## β-tellurium trioxide
AFQMC on cohesion (against r²SCAN+rVV10) results
cohesive energy correction ΔE_coh from AFQMC: -0.23 eV per atom

## AlTlO2 (space group Fd-3m)
AFQMC on cohesion (against r²SCAN) results
cohesive energy correction ΔE_coh from AFQMC: 0.03 eV per atom

## CuGeON (space group Pmc21)
AFQMC on cohesion (against r²SCAN) results
cohesive energy correction ΔE_coh from AFQMC: -0.02 eV per atom